Formula & Symmetry & Method & Result \\
\hline
orthorhombic Ta$_{5}$W$_{4}$B$_{2}$ & Cmmm, no. 65 & DFT (r2SCAN) & cell volume (22 atoms) 324.7 Å³ \\
trigonal YbCd$_{2}$Sb$_{2}$ & P$\bar{3}$m1, no. 164 & DFT (r2SCAN) & cell volume (5 atoms) 142.2 Å³ \\
monoclinic C$_{19}$H$_{12}$INO & P2$_{1}$, no. 4 & r²SCAN+rVV10 & cell volume 741.9 Å³; number of formula units Z 2 \\
PbZn4Se5 & I4/mmm & DFT-PBEsol & cell volume (20 atoms) 412.0 Å³; volume per atom 20.60 Å³ \\
rhombohedral GaAlN$_{2}$ & R3m, no. 160 & DFT-PBEsol & cell volume (hexagonal axes) 131.1 Å³; number of formula units Z 3; volume per atom 10.93 Å³ \\
rhombohedral InF$_{3}$ & R$\bar{3}$c, no. 167 & DFT (r2SCAN) & cell volume (hexagonal axes) 354.2 Å³; number of atoms in the cell 24 \\
Sr3BeIn8I32 & Cm & optB86b-vdW & cell volume 3840 Å³; number of formula units Z 2 \\
trigonal CsZr$_{5}$O$_{2}$N$_{4}$ & P$\bar{3}$m1, no. 164 & DFT (r2SCAN) & cell volume 162.2 Å³; number of atoms in the cell 12; volume per atom 13.52 Å³ \\
monoclinic Y$_{2}$Zn$_{2}$TaN$_{5}$ & C2/m, no. 12 & DFT (r2SCAN) & cell volume (Z = 2) 261.0 Å³; volume per atom 13.05 Å³ \\
tetragonal Ca$_{2}$MgCo$_{2}$Si$_{2}$ & I4/mmm, no. 139 & r²SCAN+rVV10 & cell volume 264.2 Å³; number of formula units Z 2; volume per atom 18.87 Å³ \\
cubic CuAl & Pm$\bar{3}$m, no. 221 & DFT (r2SCAN) & cell volume (Z = 1) 25.81 Å³ \\
CaBGeC & P4/nmm & MACE-MPA-0 (machine-learned potential) & cell volume 120.0 Å³; number of formula units Z 2; volume per atom 15.00 Å³ \\